Computed values

rhombohedral Bi2Cs2Rb2Zn (space group R-3m) / r²SCAN+SOC / volume: 53 Å³/atom
rhombohedral Ga3Y (space group R-3m) / r2SCAN meta-GGA / mean Bader charge (Y): 1.56 e / mean Bader charge (Ga): -0.52 e
a-Si0.9B0.1O1.95/3C-SiC insulator-semiconductor interface / r²SCAN with hybrid band edges (remark: a learned potential made the glass; this method failed its lab check) / electron barrier: 3.853 eV / hole barrier: 3.946 eV
orthorhombic Cl5CuK2Mg (space group Cmc2_1) / r²SCAN+rVV10 shifted to the HSE06 gap / refractive index at long wavelengths: 1.68 / electronic permittivity: 2.84 / refractive index at 589 nm: 1.71 / birefringence at long wavelengths: 0.023 / birefringence at 589 nm: 0.026 / Abbe number: 45
tetragonal CuGaSiTe4 (space group I-4) / r2SCAN meta-GGA / elastic Debye temperature: 216.0 K
monoclinic GeO5SrZr (space group C2/c), hole-type charge carriers / r²SCAN + spin-orbit coupling / Seebeck coefficient at 300 K (doping 1e+18 per cm³): 701 μV/K / Seebeck coefficient at 300 K (doping 1e+19 per cm³): 503 μV/K / Seebeck coefficient at 300 K (doping 1e+20 per cm³): 304 μV/K / Seebeck coefficient at 300 K (doping 1e+21 per cm³): 99 μV/K
monoclinic C10H4Br4N2 (space group Cc), pressure: 6 GPa / r²SCAN+D3(BJ) (remark: without LO-TO splitting) / highest zone-center phonon: 3274 cm-1
monoclinic C3V2W (space group Cm) / GGA-PBEsol / volume: 9 Å³/atom
cubic CuHf2Ru (space group Fm-3m), -0.8% axial strain in the [110] direction / r²SCAN+SOC / volume: 17 Å³/atom
AlAs, Al-on-As antisite defect / r²SCAN with HSE06 band edges / transition level above valence band (-1/-2): 1.83 eV / transition level below conduction band (-1/-2): 0.27 eV
rhombohedral NaPuS2 (space group R-3m) / r²SCAN shifted to the HSE06 gap / refractive index at long wavelengths: 2.31 / electronic permittivity: 5.34 / refractive index at 589 nm: 2.55 / birefringence at long wavelengths: 0.324 / birefringence at 589 nm: 0.557 / onset of direct absorption at 1 per μm: 2.34 eV
Au5CuSn4, thin (110)-oriented layer, t ≈ 12 Å, outermost Sn atoms replaced with In / r2SCAN meta-GGA / density of states within about 0.2 eV of the Fermi level: 0.381 states/eV per atom
BiMnSe2Br (space group Pnma), at 300 K / r²SCAN+rVV10 / median free path (heat carriers): 14 nm / median speed (heat carriers): 1.4 km/s / median lifetime (heat carriers): 11 ps
tetragonal GaTaV2 (space group P4/mmm) / r2SCAN meta-GGA / mean Bader charge (Ta): -0.13 e / mean Bader charge (V): 0.49 e / mean Bader charge (Ga): -0.86 e
monoclinic Cd3Mg2S4Se (space group Cm) / r2SCAN meta-GGA / static dielectric constant: 8
half-Heusler CoHfSb / BEEF-vdW / bulk modulus: 137 GPa
monoclinic I3Re (space group P2_1/m), interstitial H / r²SCAN+rVV10 with HSE06 band edges / unpaired electrons (charge +1): 0.00 / unpaired electrons (charge 0): 1 / unpaired electrons (charge -1): 0.00
monoclinic Cu2MgO8V2 (space group C2/m) / r²SCAN+U / quadrupole coupling size (Mg): 3.97 MHz / highest NQR line (Mg): 1.11 MHz / field gradient Vzz (V): -1.52 ×10²¹ V/m² / field gradient's asymmetry (V): 0.55 / quadrupole coupling size (V): 1.91 MHz / highest NQR line (V): 0.397 MHz
triclinic BO8P2RbZn (space group P-1), free carriers (electrons) / HSE06 + spin-orbit coupling / Seebeck coefficient at 300 K (doping 1e+18 per cm³): -416 μV/K / Seebeck coefficient at 300 K (doping 1e+19 per cm³): -224 μV/K / Seebeck coefficient at 300 K (doping 1e+20 per cm³): -75 μV/K
orthorhombic Ag6Pd6Sr (space group Immm) / r2SCAN meta-GGA / colour CIELAB (L*): 78 / colour CIELAB (a*): 2 / colour CIELAB (b*): 5 / colour CIELAB (C*): 5
monoclinic CaO8P2Ti (space group C2/m) / HSE06 hybrid DFT / electronic permittivity: 3.20 / refractive index: 1.79 / birefringence: 0.088 / reflectance below the gap: 0.080 / electronic polarisability: 14.8 Å³ per formula unit
triclinic Sr2B5O9(OH)·H2O (space group P1), vacant O site, on the 1a site, fractional coordinates 0.44, 0.85, 0.92 / r²SCAN with HSE06 band edges (remark: further charges may be stable) / emission width at 300 K (hole capture at charge 0): 1.18 eV
α-Ti3AlC2(0001) on cubic silicon(100) / r²SCAN+rVV10 / shortest distance across: 2.50 Å / interface dipole: 0.194 eV
Cu2HgSiSe4 (space group Pmn21), Mg on Cu's site, in the growth that favours it most / r²SCAN with HSE06 band edges (remark: further charges may be stable) / formation energy with Fermi level in mid gap: 0.44 eV
monoclinic BrCa2H2IO2 (space group Cm) / HSE06 hybrid DFT / calculated least direct gap: 4.88 eV / calculated band gap with spin-orbit coupling: 4.76 eV / calculated least direct gap with spin-orbit coupling: 4.76 eV
orthorhombic CsCuSe3U (space group Cmcm) / r²SCAN+rVV10 / energy above hull: 0.0 meV/atom / cohesive energy: 4.52 eV/atom / density: 6.42 g/cm³ / formation energy with spin-orbit coupling: -1.345 eV/atom
SrAl2Ge2O8 (space group P-3) / r2SCAN meta-GGA / electron Frohlich coupling: 2.62 / electron polaron binding: 148 meV / electron polaron mass: 0.76 m_e / hole Frohlich coupling: 11.9 / mean longitudinal polar phonon: 54 meV
rhombohedral CaGeO3 (space group R-3) / HSE06 hybrid DFT / calculated least direct gap: 6.15 eV / calculated band gap with spin-orbit coupling: 5.78 eV
rhombohedral SSb2Te2 (space group R-3m) / r²SCAN+rVV10 / density: 5.88 g/cm³ / energy above competing phases: 2 meV/atom / cohesive energy: 2.92 eV/atom
tetragonal CuFe3Rh12 (space group P4/mmm) / r2SCAN meta-GGA / states at the Fermi level: 0.88 per eV per atom
C15H10CsNO5 (space group P21) / r²SCAN+rVV10 / elastic constant (C44): 4.2 GPa / elastic constant (C55): 9.9 GPa / elastic constant (C66): 4.0 GPa / elastic constant (C15): -5.0 GPa / elastic constant (C25): -4.1 GPa / elastic constant (C35): -8.9 GPa
monoclinic AgBSe2 (space group P2_1) / HSE06 hybrid DFT / calculated band gap: 1.5 eV